Simulation summary

Crystal & Symmetry & Theory & Result \\
\hline
cubic Ni3PtN & Pm-3m & r²SCAN & unit cell volume (Z = 1) 53.65 Å³; volume per atom 10.73 Å³ \\
trigonal In2Ga2SSe3 & P3m1 & PBE+D3(BJ) & unit cell volume 207.7 Å³; number of formula units Z 1 \\
Na7Co2O6 & C2/c & HSE & unit cell volume (60 atoms) 859.8 Å³ \\
cubic CsCdBr3 & Pm-3m & r²SCAN & unit cell volume 679.6 Å³; number of formula units Z 4; volume per atom 33.98 Å³ \\
orthorhombic ScPd3Zn2 & Cmmm & r²SCAN & unit cell volume (12 atoms) 180.7 Å³ \\
trigonal ordered Mg0.5Zn0.5Se & P3m1 & vdW-DF-cx & unit cell volume (4 atoms) 100.8 Å³ \\
SrCaTe4 & P4/nbm & revTPSS & unit cell volume 394.2 Å³; number of atoms in the cell 12; volume per atom 32.85 Å³ \\
rhombohedral Pd2Cu2Zn3Sn & R-3m & GGA-PBEsol & unit cell volume (hexagonal axes) 340.6 Å³; number of formula units Z 3 \\